{"formula": "Y2Ga2Se", "sg": "C2/m", "xc": "r²SCAN", "unit-cell volume (Z = 2) [Å³]": 223.2}